Calculated properties

GdSbTe3 (space group #160) by r2SCAN+rVV10 shifted to the HSE06 gap → real part of the refractive index at 589 nm with the electric field perpendicular to c 4.54, refractive index along the c axis at 589 nm 4.52
C18H10Cl2N2O2 (space group #2) by r2SCAN+rVV10 shifted to the HSE06 gap → RI at 589 nm (vibration direction 24° from a) 1.65, refractive index at 589 nm for light polarized at 44° to b 2.24, principal refractive index at 589 nm (axis inclined 30° to c) 3.90
C14H12Ag2N8S2 (space group #41) by r2SCAN+rVV10 shifted to the HSE06 gap → index of refraction for a-polarized light (589 nm) 2.38, RI at 589 nm (along b) 1.94, refractive index along the c axis at 589 nm 1.69
K2PbBeBr6 (space group R3) by r2SCAN shifted to the HSE06 gap+SOC → real part of the refractive index at 589 nm with the electric field perpendicular to c 1.87, refractive index along the c axis at 589 nm 1.79
K2SrFeO4 (space group I-4) by r2SCAN+U shifted to the HSE06 gap → real part of the refractive index at 589 nm with the electric field perpendicular to c 1.99, refractive index along the c axis at 589 nm 1.73
K2CaZr3O8 (space group #160) by r2SCAN shifted to the HSE06 gap → real part of the refractive index at 589 nm with the electric field perpendicular to c 1.86, refractive index along the c axis at 589 nm 1.71
Gd3BiO7 (space group #63) by r2SCAN shifted to the HSE06 gap → index of refraction for a-polarized light (589 nm) 2.20, RI at 589 nm (along b) 2.18, refractive index along the c axis at 589 nm 2.14
LaMoBO6 (space group #4) by r2SCAN shifted to the HSE06 gap → RI at 589 nm (along b) 2.04, principal refractive index at 589 nm (axis inclined 17° to c) 2.05, RI at 589 nm (vibration direction 25° from a) 2.06
Ca2TaVO6 (space group P-1) by r2SCAN+U shifted to the HSE06 gap → RI at 589 nm (vibration direction 28° from a) 2.14, refractive index at 589 nm for light polarized at 28° to b 2.15, refractive index along the c axis at 589 nm 2.49
tetragonal iron chromite by r2SCAN+U shifted to the HSE06 gap → real part of the refractive index at 589 nm with the electric field perpendicular to c 2.33, refractive index along the c axis at 589 nm 2.21; vs lab value: FeCr2O4 (chromite, Fd-3m): refractive index 2.16 (at 589 nm, cubic), refractive index 2.1 (at 671 nm, natural mineral)
C15H15N3O5Zn (space group P-1) by r2SCAN+rVV10 shifted to the HSE06 gap → RI at 589 nm (vibration direction 31° from a) 1.58, refractive index at 589 nm for light polarized at 45° to b 1.85, principal refractive index at 589 nm (axis inclined 55° to c) 1.96
CaBi2O5 (space group #14) by r2SCAN shifted to the HSE06 gap → refractive index at 589 nm normal to the bc plane 2.08, refractive index along the c axis at 589 nm 2.32, RI at 589 nm (along b) 2.95
C14H18Cl4MoN2 (space group #12) by r2SCAN+rVV10 shifted to the HSE06 gap → RI at 589 nm (along b) 1.80, principal refractive index at 589 nm (axis inclined 49° to c) 1.92, RI at 589 nm (vibration direction 41° from a) 1.96
Tl2MnF4 (space group #139) by r2SCAN+U shifted to the HSE06 gap → real part of the refractive index at 589 nm with the electric field perpendicular to c 1.87, refractive index along the c axis at 589 nm 1.89
KAuO (space group I4/mmm) by r2SCAN shifted to the HSE06 gap+SOC → real part of the refractive index at 589 nm with the electric field perpendicular to c 2.20, refractive index along the c axis at 589 nm 1.97
CaPtO3 (space group R-3) by r2SCAN shifted to the HSE06 gap → real part of the refractive index at 589 nm with the electric field perpendicular to c 2.39, refractive index along the c axis at 589 nm 2.19
AgInGeTe4 (space group I-4) by r2SCAN shifted to the HSE06 gap+SOC → real part of the refractive index at 589 nm with the electric field perpendicular to c 3.87, refractive index along the c axis at 589 nm 3.72
MgAs2 (space group #14) by r2SCAN+rVV10 shifted to the HSE06 gap → principal refractive index at 589 nm (axis inclined 15° to c) 3.07, RI at 589 nm (vibration direction 28° from a) 3.19, RI at 589 nm (along b) 3.29
Li7Nb8O24 (space group #1) by r2SCAN shifted to the HSE06 gap → principal refractive index at 589 nm (axis inclined 32° to c) 2.23, RI at 589 nm (vibration direction 13° from a) 2.29, refractive index at 589 nm for light polarized at 15° to b 2.51
TlBe2(BO3)F2 (space group #155) by r2SCAN shifted to the HSE06 gap+SOC → real part of the refractive index at 589 nm with the electric field perpendicular to c 1.69, refractive index along the c axis at 589 nm 1.66
AcCr3(BO3)4 (space group #155) by r2SCAN+U shifted to the HSE06 gap → real part of the refractive index at 589 nm with the electric field perpendicular to c 1.95, refractive index along the c axis at 589 nm 1.86
C16H14N4OS (space group P-1) by r2SCAN+rVV10 shifted to the HSE06 gap → RI at 589 nm (vibration direction 40° from a) 1.74, principal refractive index at 589 nm (axis inclined 48° to c) 1.92, refractive index at 589 nm for light polarized at 7° to b 1.95
UO(AsO4) (space group C2/c) by r2SCAN+U shifted to the HSE06 gap → RI at 589 nm (along b) 1.83, refractive index at 589 nm normal to the bc plane 1.85, refractive index along the c axis at 589 nm 1.97
Ga2Se2S (space group #9) by r2SCAN shifted to the HSE06 gap → index of refraction for a-polarized light (589 nm) 2.63, RI at 589 nm (along b) 2.64, refractive index n for 589 nm light polarised normal to (001) 2.67
SrAgBiS3 (space group #11) by r2SCAN shifted to the HSE06 gap+SOC → refractive index at 589 nm normal to the bc plane 3.21, refractive index along the c axis at 589 nm 3.39, RI at 589 nm (along b) 3.40
BaAl2GeO6 (space group #15) by r2SCAN shifted to the HSE06 gap → refractive index at 589 nm nearly parallel to a* 1.68, RI at 589 nm (along b) 1.69, principal refractive index at 589 nm (axis inclined 7° to c) 1.72
C13H18N2OS (space group #9) by r2SCAN+rVV10 shifted to the HSE06 gap → RI at 589 nm (vibration direction 22° from a) 1.71, RI at 589 nm (along b) 1.83, principal refractive index at 589 nm (axis inclined 43° to c) 1.93
KCuTeBr6 (space group #5) by r2SCAN+rVV10 shifted to the HSE06 gap → refractive index n for 589 nm light polarised normal to (001) 2.34, RI at 589 nm (along b) 2.79, index of refraction for a-polarized light (589 nm) 2.91
LiHgI3 (space group Cmc21) by r2SCAN+rVV10 shifted to the HSE06 gap → index of refraction for a-polarized light (589 nm) 2.31, RI at 589 nm (along b) 2.32, refractive index along the c axis at 589 nm 2.52
PbTiO3 (lead titanate) (space group #15) by r2SCAN shifted to the HSE06 gap → RI at 589 nm (along b) 2.23, principal refractive index at 589 nm (axis inclined 27° to c) 2.27, RI at 589 nm (vibration direction 25° from a) 2.37; vs lab value: PbTiO3 (P4mm): refractive index 2.793 (at 488 nm, in the basal plane, 298 K)
TiSiTe6 (space group #12) by r2SCAN+rVV10 shifted to the HSE06 gap → RI at 589 nm (along b) 3.26, principal refractive index at 589 nm (axis inclined 12° to c) 4.29, RI at 589 nm (vibration direction 26° from a) 4.02
MnScF7 (space group P21) by r2SCAN+U shifted to the HSE06 gap → index of refraction for a-polarized light (589 nm) 1.64, RI at 589 nm (along b) 1.67, refractive index n for 589 nm light polarised normal to (001) 1.72